Ta2Rh3 (Fdd2) by r2SCAN meta-GGA => energy above hull 73 meV/atom, cohesive energy 6.96 eV/atom, states at Fermi level 0.67 per eV per atom, unenhanced Sommerfeld coefficient 7.90 mJ/(mol K²), density 14.46 g/cm³, formation energy with spin-orbit coupling -0.521 eV/atom
La2ScInO6 (P2_1/c, no. 14) by r2SCAN meta-GGA => vibrational entropy (50 K) 16 J/(mol K), vibrational entropy (100 K) 60 J/(mol K), vibrational entropy (200 K) 152 J/(mol K), vibrational entropy (298 K) 227 J/(mol K), vibrational entropy (600 K) 384 J/(mol K), vibrational entropy (1000 K) 507 J/(mol K)
Zr2FeIr (Fm-3m, no. 225) by r2SCAN meta-GGA => energy above hull 59 meV/atom, cohesive energy 6.34 eV/atom, states at Fermi level 0.44 per eV per atom, unenhanced Sommerfeld coefficient 4.20 mJ/(mol K²), density 10.36 g/cm³, formation energy with spin-orbit coupling -0.551 eV/atom
BaAl2Sn2 (P4/nmm, no. 129) by r2SCAN meta-GGA => energy above hull 77 meV/atom, cohesive energy 3.49 eV/atom, states at Fermi level 0.34 per eV per atom, unenhanced Sommerfeld coefficient 4.00 mJ/(mol K²), density 5.16 g/cm³, formation energy with spin-orbit coupling -0.341 eV/atom
Cr2Ru3Rh3Cd4 (Pmmm) by PBEsol+DMFT => electronic heat capacity coefficient γ 45.86 mJ/(mol K²)
Ga7Ge2 (P-1, no. 2) by PET-MAD, harmonic, on a structure that the potential relaxed and DFT didn't => ratio of the lowest phonon gap's upper edge to its lower (1 if there is no gap) by a learned potential 1, zero-point energy by a learned potential 26.6 meV per atom, vibrational entropy at 298 K by a learned potential 345.6 J/(mol K)
K2ZnP2O7 (P4_2/mnm, no. 136) by r2SCAN meta-GGA => vibrational entropy (50 K) 22 J/(mol K), vibrational entropy (100 K) 74 J/(mol K), vibrational entropy (200 K) 170 J/(mol K), vibrational entropy (298 K) 246 J/(mol K), vibrational entropy (600 K) 413 J/(mol K), vibrational entropy (1000 K) 553 J/(mol K)
WVC2 (Pmm2, no. 25) by PBEsol+DMFT => electronic heat capacity coefficient γ 8.976 mJ/(mol K²)
CaPt8P2 (C2/m, no. 12) by r2SCAN meta-GGA => energy above hull 0.0 meV/atom, cohesive energy 5.57 eV/atom, states at Fermi level 0.43 per eV per atom, unenhanced Sommerfeld coefficient 11.2 mJ/(mol K²), density 15.55 g/cm³, formation energy with spin-orbit coupling -0.593 eV/atom
PtAg (P-6m2, no. 187) by DFT (PBEsol) => lowest optical phonon at the zone centre (negative if imaginary) 64.25 cm⁻¹, mean linear thermal expansion coefficient at 300 K 10.88 10⁻⁶/K, thermal expansion coefficient across the c axis at 300 K 9.376 10⁻⁶/K, thermal expansion coefficient along the c axis at 300 K 13.89 10⁻⁶/K, mean Grüneisen parameter at 300 K 2.477, heat capacity at constant pressure at 300 K 50.06 J/(mol K)
Y3Rh4Zn4 (Immm, no. 71) by r2SCAN meta-GGA => energy above hull 50 meV/atom, cohesive energy 4.29 eV/atom, states at Fermi level 0.42 per eV per atom, unenhanced Sommerfeld coefficient 10.8 mJ/(mol K²), density 7.87 g/cm³
Ca3CoC4 (C2/m, no. 12) by PBEsol+DMFT => electronic heat capacity coefficient γ 18.016 mJ/(mol K²)
2H-GaAs by PET-OMAD-S (machine-learned potential) => lowest optical phonon at the zone centre (negative if imaginary) 51.49 cm⁻¹, mean linear thermal expansion coefficient at 300 K 3.612 10⁻⁶/K, thermal expansion coefficient across the c axis at 300 K 3.883 10⁻⁶/K, thermal expansion coefficient along the c axis at 300 K 3.070 10⁻⁶/K, mean Grüneisen parameter at 300 K 0.410, heat capacity at constant pressure at 300 K 46.76 J/(mol K); vs observed: GaAs (F-43m): linear thermal expansion coefficient 6 10⁻⁶/K (approximate), linear thermal expansion coefficient 5.7 10⁻⁶/K (293 to 473 K), Grüneisen parameter 0.72 (298 K); GaAs (zincblende, F-43m): linear thermal expansion coefficient 5.75 10⁻⁶/K (300 K), heat capacity 50.6 J/(mol K) (300 K)
HfPd2Zn3 (P6/mmm) by r2SCAN meta-GGA => energy above hull 36 meV/atom, cohesive energy 3.64 eV/atom, states at Fermi level 0.57 per eV per atom, unenhanced Sommerfeld coefficient 8.10 mJ/(mol K²), density 10.36 g/cm³, formation energy with spin-orbit coupling -0.480 eV/atom
MgTaCo2 (Fm-3m, no. 225) by PBEsol+DMFT => electronic heat capacity coefficient γ 17.052 mJ/(mol K²)
Ba2LaTaO6 (P2_1/c, no. 14) by r2SCAN meta-GGA => vibrational entropy (50 K) 34 J/(mol K), vibrational entropy (100 K) 97 J/(mol K), vibrational entropy (200 K) 203 J/(mol K), vibrational entropy (298 K) 283 J/(mol K), vibrational entropy (600 K) 441 J/(mol K), vibrational entropy (1000 K) 565 J/(mol K)
Sr2YPtO6 (P2_1/c, no. 14) by r2SCAN meta-GGA => vibrational entropy (50 K) 19 J/(mol K), vibrational entropy (100 K) 67 J/(mol K), vibrational entropy (200 K) 162 J/(mol K), vibrational entropy (298 K) 237 J/(mol K), vibrational entropy (600 K) 393 J/(mol K), vibrational entropy (1000 K) 516 J/(mol K)
Sr2YbCu2O4Cl2 (I4/mmm, no. 139) by r2SCAN meta-GGA => energy above hull 59 meV/atom, cohesive energy 4.80 eV/atom, states at Fermi level 0.58 per eV per atom, unenhanced Sommerfeld coefficient 15.0 mJ/(mol K²), density 5.97 g/cm³, formation energy with spin-orbit coupling -2.321 eV/atom
Hf10Ga6C (P-31m) by r2SCAN meta-GGA => energy above hull 0.0 meV/atom, cohesive energy 5.81 eV/atom, states at Fermi level 0.63 per eV per atom, unenhanced Sommerfeld coefficient 25.0 mJ/(mol K²), density 11.77 g/cm³, formation energy with spin-orbit coupling -0.621 eV/atom
1T-PdSe2 (P-3m1, no. 164), (11-20) face, 3.8 Å slab by PBEsol+DMFT => electronic heat capacity coefficient γ 4.029 mJ/(mol K²)
Zn4TeSe3 (R3m) by r2SCAN+rVV10 => isochoric heat capacity (50 K) 69.6 J/(mol K), isochoric heat capacity (100 K) 136.0 J/(mol K), isochoric heat capacity (200 K) 179.2 J/(mol K), isochoric heat capacity (298 K) 189.6 J/(mol K), isochoric heat capacity (600 K) 196.8 J/(mol K), isochoric heat capacity (1000 K) 198.4 J/(mol K)
ScV3Ru4 (P4/mmm, no. 123) by PBEsol+DMFT => electronic heat capacity coefficient γ 24.576 mJ/(mol K²)
SrRhBi (P21/c) by r2SCAN+rVV10 => energy above hull 62 meV/atom, cohesive energy 4.06 eV/atom, states at Fermi level 0.25 per eV per atom, unenhanced Sommerfeld coefficient 1.77 mJ/(mol K²), density 8.15 g/cm³, formation energy with spin-orbit coupling -0.592 eV/atom
Y2Zr3Sn4 (P2_1/c, no. 14) by r2SCAN meta-GGA => energy above hull 0.0 meV/atom, cohesive energy 5.03 eV/atom, states at Fermi level 0.65 per eV per atom, unenhanced Sommerfeld coefficient 13.77 mJ/(mol K²), density 6.91 g/cm³, formation energy with spin-orbit coupling -0.768 eV/atom
La3Cu2CoO9 (P-3m1, no. 164) by r2SCAN+U => energy above hull 41 meV/atom, states at Fermi level 0.05 per eV per atom, unenhanced Sommerfeld coefficient 2.0 mJ/(mol K²), density 7.29 g/cm³
Ti3MnFe2N (F-43m), double counting: fixed, bands: pbesol, kelvin: 600 by PBEsol+DMFT at 600 K with a fixed double counting => magnetic ions' share of the states at the poorer edge of the gap by DMFT, taken as 0 if there is no gap or a wide band sets it 0.00 %, electronic heat capacity coefficient by DMFT 66.5 mJ/(mol K²)
LuMn6Sn6 (P6/mmm, no. 191) by r2SCAN meta-GGA => energy above hull 1 meV/atom, cohesive energy 3.49 eV/atom, states at Fermi level 0.51 per eV per atom, unenhanced Sommerfeld coefficient 15.7 mJ/(mol K²), density 8.17 g/cm³, formation energy with spin-orbit coupling -0.163 eV/atom
Pd4Pt4Au (I4/mmm, no. 139) by r2SCAN meta-GGA => energy above hull 57 meV/atom, cohesive energy 4.72 eV/atom, states at Fermi level 1.39 per eV per atom, unenhanced Sommerfeld coefficient 29.43 mJ/(mol K²), density 16.85 g/cm³, formation energy with spin-orbit coupling -0.006 eV/atom
Ca4RhBi (C2/c, no. 15) by r2SCAN meta-GGA => energy above hull 41 meV/atom, cohesive energy 3.29 eV/atom, states at Fermi level 0.38 per eV per atom, unenhanced Sommerfeld coefficient 5.34 mJ/(mol K²), density 4.20 g/cm³, formation energy with spin-orbit coupling -0.598 eV/atom
Cs2GeS4 (C2/m, no. 12) by r2SCAN+rVV10 => vibrational entropy (50 K) 52.5 J/(mol K), vibrational entropy (100 K) 117.6 J/(mol K), vibrational entropy (200 K) 208.6 J/(mol K), vibrational entropy (298 K) 270.9 J/(mol K), vibrational entropy (600 K) 387.1 J/(mol K), vibrational entropy (1000 K) 474.6 J/(mol K)
La13In2 (P-1, no. 2) by r2SCAN meta-GGA => energy above hull 34 meV/atom, cohesive energy 3.90 eV/atom, states at Fermi level 1.07 per eV per atom, unenhanced Sommerfeld coefficient 37.6 mJ/(mol K²), density 6.18 g/cm³
In2Ga2AlP5 (I-4m2, no. 119) by r2SCAN meta-GGA => mean linear thermal expansion coefficient at 300 K 4.156 10⁻⁶/K, mean Grüneisen parameter at 300 K 0.613, heat capacity at constant pressure at 300 K 218.9 J/(mol K), entropy at 298.15 K 276.3 J/(mol K)